Simulation summary

With r²SCAN and HSE06, we obtain for α-Cu(IO3)2 an ε_inf of 3.91, an ionic contribution to the dielectric constant of 3.99, a real part of the refractive index of 1.98, a birefringence magnitude of 0.197, an electronic zero-frequency reflectivity R(0) of 0.108 and an electronic polarizability αe of 15.5 Å³ per formula unit. As measured, it has a refractive index of 1.88 (α, single crystal, at 589 nm, least principal value).